First-principles data

At the r2SCAN+rVV10 level, tetragonal Cs₂KMg₂Br₇ [I4/mmm] shows a hole mass (in the ab plane) of 3.4 m_e. According to r2SCAN, rhombohedral Na₂SnTeO₆ [R3] (+2% strain along [0001], no Poisson relaxation) has an energy relative to the unstrained cell of 1.453 meV/atom and a uniaxial stress, positive in tension of 1.739 GPa. According to r2SCAN+U, monoclinic ZnFeF₅ [P2₁/c] has a shear modulus of 27.4 GPa, a Young's modulus of 61.5 GPa, a Poisson ratio of 0.12, a density of 4.10 g/cm³, a hydrostatic bulk modulus of 22.7 GPa and a universal anisotropy index of 1.6. At the HSE06 level, monoclinic C₁₂H₁₁NO₃ [Pc] shows a theoretical band gap of 4.15 eV. According to r2SCAN, Ti6GaSn [Amm2] has a net magnetic moment of 0.00 μB per atom. At the r2SCAN+rVV10 level, Rb2Cu2HfTe4 [C222] shows a mean electron effective mass of 0.55 electron masses. According to r2SCAN, orthorhombic Sc₇Zr [Pmm2] (remark: metallic, and in good metals electrons carry most of the heat) has a bulk over shear modulus of 1.60, a longitudinal sound speed of 5.72 km/s, a transverse sound speed of 3.34 km/s, a mean sound speed of 3.71 km/s, a Debye temperature of 379 K and a minimum lattice thermal conductivity of 0.81 W/(m K). According to r2SCAN, trigonal Sn₂GeSi₉ [P3m1] (+2.4% strain along [0001], no Poisson relaxation) has a mean distance to the nearest neighbour of 2.436 Å, a shortest distance from Sn to its first shell of neighbours of 2.526 Å and a longest distance from Sn to its first shell of neighbours of 2.653 Å. At the r2SCAN level, tetragonal V₃RhAu [I4mm] shows a net magnetic moment of 0.00 μB per atom. At the r2SCAN level, tetragonal ordered TiIn₀.₈Ga₀.₂ [P4/mmm] shows a theoretical band gap of 0.00 eV. At the PBEsol level, tetragonal SnGe₂SiSe₈ [P4̄] shows a lowest optical phonon at the zone centre (negative if imaginary) of 32.82 cm⁻¹, a mean electronic relative permittivity of 7.817 and a long-wavelength refractive index (mean over directions) of 2.796. At the r2SCAN+U+rVV10 level, tetragonal Sr₃Fe₂O₅Br₂ [I4/mmm] (T = 300 K) shows a median free path (heat carriers) of 12 nm, a median speed (heat carriers) of 2.5 km/s and a median lifetime (heat carriers) of 5.2 ps. At the r2SCAN+U level, layered LiCoO2 [R-3m] shows a mean longitudinal polar phonon of 73 meV. At the r2SCAN+rVV10 level, orthorhombic NH₄Al(CO₃)(OH)₂ [Pnma] shows a hole mass (along a) of 2.9 m_e, a hole mass (along c) of 5.5 m_e and a hole mass (along b) of 16 m_e. At the r2SCAN level, full-Heusler TiMnRh₂ shows a net magnetic moment of 1.23 μB per atom. According to r2SCAN, Ti2NSb [R3m] has a density of states within about 0.2 eV of the Fermi level of 0.488 states/eV per atom, a mean Fermi velocity of 4.594 10⁵ m/s, a Drude plasma energy (mean over directions) of 4.672 eV, a Drude plasma energy (in the basal plane) of 4.902 eV, a Drude plasma energy (along c) of 4.176 eV and a resistivity times mean free path, ρλ (mean over directions) of 12.16 10⁻¹⁶ Ω m². At the MACE-MPA-0 (machine-learned potential) level, rhombohedral ScNiCr₂O₆ [R3] (remark: not the ground state) shows an elastic constant C44 of 95.24 GPa, a Poisson's ratio (Hill average) of 0.302, a longitudinal speed of sound in a polycrystal of 8.056 km/s, a transverse speed of sound in a polycrystal of 4.290 km/s and an elastic Debye temperature of 653.1 K. According to Tersoff (force field), trigonal ZnO [P3m1] ((0001) biaxial strain, ε_∥ = +2.4%, ε_⊥ = 0) has a lowest optical phonon at the zone centre (negative if imaginary) of 86.02 cm⁻¹. According to r2SCAN, monoclinic La₃MgRh [C2/m] has a field gradient Vzz (Mg) of 0.38 ×10²¹ V/m², a field gradient's asymmetry (Mg) of 0.95, a quadrupole coupling size (Mg) of 1.84 MHz, a highest NQR line (Mg) of 0.490 MHz, a field gradient Vzz (Rh) of 11.1 ×10²¹ V/m² and a field gradient's asymmetry (Rh) of 0.63. At the r2SCAN level, rhombohedral La₃IrPt [R3] shows a density of 9.75 g/cm³, an energy above competing phases of 20 meV/atom, a cohesive energy of 5.82 eV/atom and a states at Fermi level of 0.91 per eV per atom. According to r2SCAN+U, NiPdV2O8 [P-3m1] (at 300 K) has a lattice thermal conductivity (a) of 11 W/(m K), a lattice thermal conductivity (b) of 11 W/(m K) and a lattice thermal conductivity (c) of 10 W/(m K). At the r2SCAN level, monoclinic RbLiZrS₃ [P2₁/m] shows an energy above hull of 2 meV/atom, a cohesive energy of 4.54 eV/atom and a density of 3.16 g/cm³. At the r2SCAN with HSE06 band edges level, a Co_Y center in rhombohedral Sr₆YAl(BO₃)₆ [R3̄] (at the chemical potential limit most favorable to the defect) (remark: further charges may be stable) shows a formation energy with Fermi level at valence band top (charge 0) of 0.59 eV, a formation energy with Fermi level at valence band top (charge -1) of 3.06 eV and a formation energy with Fermi level at valence band top (charge -2) of 8.74 eV. At the r2SCAN level, a (101)-oriented surface of tetragonal VSbO₄ [I4₁md] (half a layer of O termination above SbO₂ and, on the other side, half a layer of O termination above Sb) shows a mean surface energy of 0.74 J/m² and a mean tensile surface stress averaged over directions of 0.0 N/m.